Within HSE06 hybrid DFT, K3NaCu2As2 (Pm) is found to have a cell volume V of 214.9 Å³, a number of formula units Z of 1 and a volume per atom of 26.86 Å³.
MgHg₂ZnSeTe₃ (Cm) was studied in r2SCAN meta-GGA, where its unit cell volume equals 504.2 Å³ and its number of atoms in the cell equals 16.
Within r2SCAN meta-GGA, La₅Sn₃ (P6₃/mcm) is found to have a volume of the unit cell (Z = 2) of 556.3 Å³.
Fe₂W₂O₉ (Cmc2₁) was studied in r²SCAN+U, where its cell volume (Z = 4) equals 745.7 Å³ and its volume per atom equals 14.34 Å³.
Within r²SCAN+rVV10, GdAgGe (P6̄2m) is found to have a unit cell volume (Z = 3) of 187.0 Å³.
Pb2GeSi2 (R-3m) was studied in DFT (PBEsol), where its cell volume V (hexagonal axes, Z = 6) equals 802.8 Å³.
Within MS-B86bl, NbCoSi (F-43m) is found to have a cell volume of 174.9 Å³ and a number of atoms in the cell of 12.
NbRe (Pm3̄m) was studied in DFT (PBE), where its cell volume V equals 32.80 Å³ and its number of atoms in the cell equals 2.
TlVO3 (P21/m) was studied in r²SCAN+rVV10, where its unit cell volume equals 322.8 Å³ and its number of atoms in the cell equals 20.
Within rev-vdW-DF2, RhAl₃ (Pm3̄m) is found to have a unit-cell volume (4 atoms) of 58.00 Å³.
Within r2SCAN meta-GGA, NbVB₄ (P6/mmm) is found to have a unit cell volume (Z = 1) of 51.00 Å³.
Within r²SCAN+rVV10, PaZrI₆ (P3̄1m) is found to have a unit cell volume of 329.4 Å³ and a number of formula units Z of 1.